DFT results

Within PET-MAD-S 1.6 (machine-learned potential), Sc3CuZn2CdSi2 (Amm2) is found to have a unit cell volume (18 atoms) of 305.6 Å³ and a volume per atom of 16.98 Å³.

Within PET-OMat-S (machine-learned potential), Ag2HgSiSTe3 (Cm) is found to have a volume of the unit cell (Z = 2) of 486.9 Å³.

Hf3TaS6Te2 (C2/m) was studied in r2SCAN+D3(BJ), where its volume of the unit cell equals 573.3 Å³ and its number of formula units Z equals 2.

MnCo5Tl6 (Cmmm) was studied in PET-OMat-S (machine-learned potential), where its unit cell volume equals 397.8 Å³ and its number of atoms in the cell equals 24.

ScNi2B4 (Immm) was studied in r²SCAN, where its unit cell volume (Z = 2) equals 122.9 Å³.

Within HSE, PbCu12Be5Ge6Se24 (C2) is found to have a unit cell volume of 2040 Å³ and a number of atoms in the cell of 96.

ordered NiWS1.5Se2.5 (P3m1) was studied in rev-vdW-DF2, where its unit cell volume equals 224.7 Å³, its number of atoms in the cell equals 12 and its volume per atom equals 18.73 Å³.

Within GGA-PBE, SiGe2 (P-6m2) is found to have a unit-cell volume (12 atoms) of 271.8 Å³.

Mg3Ir2RhIn3 (P-62m) was studied in r²SCAN, where its unit cell volume equals 157.1 Å³, its number of atoms in the cell equals 9 and its volume per atom equals 17.45 Å³.

Sc3S4 (I4/mmm) was studied in BEEF-vdW, where its unit cell volume (Z = 2) equals 279.3 Å³.

Within MACE-MPA-0 (machine-learned potential), LaAl2Sb (P4/mmm) is found to have a unit-cell volume of 97.97 Å³ and a number of atoms in the cell of 4.

La2FeGe4 (Amm2) was studied in GGA-PBEsol, where its unit-cell volume (14 atoms) equals 297.2 Å³.

lutetium(III) sulfide (Lu2S3) (P2_1/m) was studied in HSE, where its cell volume (10 atoms) equals 247.6 Å³.

MgHgSn2P2 (P-3m1) was studied in r2SCAN+rVV10, where its conventional cell volume equals 134.8 Å³ and its number of formula units Z equals 1.

Within SevenNet-l3i5 (machine-learned potential), Nb4B2SnAs (P-6m2) is found to have a volume of the unit cell (Z = 1) of 126.5 Å³.

Within EAM (force field), Pd5Ag7 (C2/m) is found to have a unit cell volume (Z = 2) of 383.3 Å³.